Simulation summary

| Formula | Space group | Functional | Result |
|---|---|---|---|
| Fm-3m Co2MnGe(111) on Fm-3m Na2Se(111) | - | r2SCAN+rVV10 | smallest cross-interface atomic separation 2.56 Å; interfacial dipole 2.31 eV |
| MgZnSe$_{2}$ | Pmc2$_{1}$, #26 | r2SCAN+rVV10 | mean force-constant self-term for Mg 103 N/m; mean force-constant self-term for Zn 97 N/m; mean force-constant self-term for Se 126 N/m |